HfZrAsTe (R3m), spin-orbit: if heavy
functional: Ziman's formula (on r2SCAN's electron-phonon coupling, with PBEsol's spin-orbit correction)
temperature coefficient of the phonon-limited resistivity at 300 K (r2SCAN, with any spin-orbit correction): 0.349 % per K

HfSiSe (P4/nmm), spin-orbit: if heavy
functional: Ziman's formula (on r2SCAN's electron-phonon coupling, with PBEsol's spin-orbit correction)
temperature coefficient of the phonon-limited resistivity at 300 K (r2SCAN, with any spin-orbit correction): 0.395 % per K